{"formula": "SnAgCu2", "sg": "Fm-3m", "xc": "PET-OMat-S (machine-learned potential)", "volume of the conventional unit cell (Z = 4) [Å³]": 257.9}
{"formula": "CdHgSTe", "sg": "P4/mmm", "xc": "PBEsol", "volume of the conventional unit cell [Å³]": 95.49, "number of atoms in the cell": 4}
{"formula": "AlNaGe", "sg": "P4/nmm", "xc": "PBEsol", "volume of the conventional unit cell (6 atoms) [Å³]": 126.2}
{"formula": "PdCaO3", "sg": "P6_3mc", "xc": "HSE06", "volume of the conventional unit cell [Å³]": 136.8, "number of atoms in the cell": 10}